DFT results

With r2SCAN meta-GGA, we obtain for the silver aluminum telluride AgAlTe$_2$ in P$\bar{4}$m2 a unit-cell volume of 122.9 Å³, a number of formula units Z of 1 and a volume per atom of 30.72 Å³. Calculations on CLi$_3$NiO$_7$P in P2$_1$/m with r2SCAN+U yield a unit-cell volume (26 atoms) of 256.9 Å³.